Simulation summary

SrCaHgF<sub>6</sub> [Imm2] was studied in r2SCAN, where its formation energy from the elements equals -3.36 eV/atom.
potassium selenide (110) grown on CuBS<sub>2</sub> (101) was studied in r2SCAN+rVV10, where its work of separation per unit area equals 0.74 J m-2, its shortest distance across the interface equals 2.35 angstrom and its interface dipole potential equals -1.55 eV.
Within r2SCAN, Ni<sub>2</sub>GeTe [Pmmn] is found to have a ħω_p of 4.98 eV, an RMS Fermi velocity of 5.66 ×10⁵ m/s, a figure of merit ρ<sub>0λ</sub> of 12.3 ×10⁻¹⁶ Ω m², a min. plasma freq. of 4.72 eV, a largest intraband plasma frequency of 5.32 eV and a ρλ product along the best axis of 10.9 ×10⁻¹⁶ Ω m².
CaBi2PdO6 [R3] was studied in HSE06, where its optical permittivity ε<sub>opt</sub> equals 6.05, its refractive index n equals 2.46, its birefringence magnitude equals 0.074, its below-gap reflectance equals 0.178 and its high-frequency polarizability α<sub>∞</sub> equals 21.0 Å³ per formula unit.
MgZn<sub>4</sub>Co<sub>6</sub>O<sub>16</sub> [Cm] was studied in r2SCAN+U, where its first-neighbor distance r(Zn–O) equals 1.81 angstrom, its first-neighbor distance r(Co–O) equals 1.82 angstrom and its first-neighbor distance r(Mg–O) equals 1.98 angstrom.
Within r2SCAN+D4, LiAgSe [P4/mmm] is found to have an atomic volume of 19.5 Å3/atom.
Within r2SCAN+rVV10, Cs<sub>4</sub>LaCe<sub>3</sub>S<sub>8</sub> [R-3m] is found to have an average Bader volume per Cs atom of 37.3 Å3, an average Bader volume per La atom of 21.6 Å3, an average Bader volume per Ce atom of 20.9 Å3 and an average Bader volume per S atom of 34.2 Å3.
I-43d Bi4Si3O12(110) on I-42d SiO2(100) was studied in r2SCAN+rVV10 with HSE06 band edges, where its E<sub>v</sub>(Bi<sub>4</sub>Si<sub>3</sub>O<sub>12</sub>) - E<sub>v</sub>(SiO<sub>2</sub>) equals 1.88 eV and its E<sub>c</sub>(Bi<sub>4</sub>Si<sub>3</sub>O<sub>12</sub>) - E<sub>c</sub>(SiO<sub>2</sub>) equals -1.11 eV.
half-Heusler LiZnAs [F-43m] (at 4.5 GPa) was studied in HSE06, where its theoretical band gap E<sub>g</sub> equals 1.58 eV. In experiments on LiZnAs (F-43m) at ambient pressure, the band gap is 1.5 eV (direct).
YSbO4 [P-1] was studied in HSE06, where its optical permittivity ε<sub>opt</sub> equals 3.83, its refractive index n equals 1.96, its birefringence magnitude equals 0.049, its below-gap reflectance equals 0.105 and its high-frequency polarizability α<sub>∞</sub> equals 8.69 Å³ per formula unit.
A nearest-neighbor Ag<sub>Zn</sub>–V<sub>Zn</sub> pair in cubic ZnS was studied in HSE06 (remark: Ag_Zn–v_Zn can rearrange into a lower defect), where its (−1/−2) level relative to the valence band maximum equals 1.51 eV, its (−1/−2) level's depth below the conduction band minimum equals 1.87 eV, its (−2/−3) level relative to the valence band maximum equals 1.88 eV and its (−2/−3) level's depth below the conduction band minimum equals 1.49 eV.
Within r2SCAN+rVV10, P63mc BeO(10-10) on I-4 BPO4(100) is found to have a work of separation per unit area of 0.394 J m-2, a shortest distance across the interface of 1.87 angstrom and an interface dipole potential of 1.27 eV.
Within r2SCAN+rVV10, K<sub>2</sub>NbSe<sub>3</sub> [C2/m] is found to have a formation energy from the elements of -1.16 eV/atom.
The (001) face of YScAl<sub>2</sub> [P4/mmm] (Al-terminated, with Sc beneath and, on the other side, Y-terminated, with Al beneath) was studied in r2SCAN, where its surface energy γ̄ (mean of top and bottom surfaces) equals 1.42 J m-2 and its mean direction-averaged surface stress (tensile positive) equals 1.2 N/m.
Within HSE06+SOC, a Si<sub>0.875</sub>Ge<sub>0.0625</sub>Sn<sub>0.0625</sub>/Si<sub>1−x</sub>Ge<sub>x</sub> (x = 0.6875) heterostructure, pseudomorphic on Si<sub>0.5</sub>Ge<sub>0.5</sub>(001) is found to have an E<sub>v</sub>(Si<sub>0.875</sub>Ge<sub>0.0625</sub>Sn<sub>0.0625</sub>) - E<sub>v</sub>(Si<sub>0.3125</sub>Ge<sub>0.6875</sub>) of -0.371 eV, a theoretical band gap E<sub>g</sub> of Si<sub>0.875</sub>Ge<sub>0.0625</sub>Sn<sub>0.0625</sub> of 0.894 eV and a theoretical band gap E<sub>g</sub> of Si<sub>0.3125</sub>Ge<sub>0.6875</sub> of 0.892 eV.
Zn<sub>4</sub>(P<sub>2</sub>S<sub>6</sub>)<sub>3</sub> [C2/m] was studied in HSE06, where its theoretical band gap E<sub>g</sub> equals 2.77 eV.
Ba<sub>2</sub>GdNpO<sub>6</sub> [Fm-3m] was studied in r2SCAN+U, where its on-site magnetic moment m_Gd equals 6.82 Bohr magnetons, its on-site magnetic moment m_Np equals 1.83 Bohr magnetons and its on-site magnetic moment m_O equals -0.04 Bohr magnetons.
Na<sub>2</sub>LiZnBr<sub>5</sub> [Cmc2<sub>1</sub>] was studied in r2SCAN+rVV10, where its electron density-of-states effective mass equals 0.38 m_0, its effective DOS N<sub>c</sub> (T = 300 K) equals 5.9e+18 cm⁻³, its energy separation to the next conduction band equals 0.87 eV, its hole effective mass m<sub>p</sub>* equals 2.1 m_0, its hole density-of-states effective mass equals 6.3 m_0 and its N<sub>V</sub> (300 K) equals 3.9e+20 cm⁻³.
Ca<sub>4</sub>AsCl<sub>5</sub> [C2/m] was studied in r2SCAN+rVV10 shifted to the HSE06 gap, where its zero-frequency electronic refractive index equals 1.92, its optical permittivity ε<sub>opt</sub> equals 3.68, its real part of the complex refractive index at 589 nm equals 2.02, its birefringence in the long-wavelength limit equals 0.051, its birefringence (λ = 589 nm) equals 0.113 and its threshold energy for direct absorption of 1 per micrometer equals 2.58 eV.
Within PET-OMat-S+D3(BJ) (machine-learned potential), ordered Mg<sub>0.25</sub>Hg<sub>0.25</sub>Zn<sub>0.5</sub>Se<sub>0.5</sub>S<sub>0.5</sub> [Cm] is found to have an atomic volume of 23.3 Å3/atom.
Y<sub>4</sub>Cu<sub>2</sub>AuSb<sub>8</sub> [I-42m] was studied in r2SCAN, where its Poisson ratio (ν) equals 0.33, its theoretical density equals 7.48 g/cm³ and its K equals 72.2 GPa.
Er<sub>Hf</sub> in orthorhombic-I HfO<sub>2</sub> was studied in r2SCAN with HSE06 band edges, where its zero-phonon line (ZPL) for electron capture at q = 0 equals 5.11 eV, its relaxation energy E<sub>rel</sub> (electron capture, initial charge 0) equals 1.13 eV, its average vibrational quantum for electron capture by a centre of charge 0 equals 51 meV, its lower-bound Huang-Rhys factor for capture of an electron by the defect with charge 0 equals 22.2, its classical energy barrier to non-radiative electron capture by the defect in charge state 0 equals 3.50 eV and its PL peak position for radiative electron capture by the 0 charge state equals 3.98 eV.
The (011) face of Ca<sub>3</sub>Pt<sub>4</sub>Si<sub>4</sub> [Immm] (Ca-terminated, with Ca and Pt beneath) was studied in r2SCAN, where its electron work function equals 2.47 eV.
Zr<sub>2</sub>Au<sub>3</sub>Zn<sub>3</sub> [R3m] was studied in r2SCAN, where its product of resistivity and electron mean free path along the least favourable axis equals 25.3 ×10⁻¹⁶ Ω m².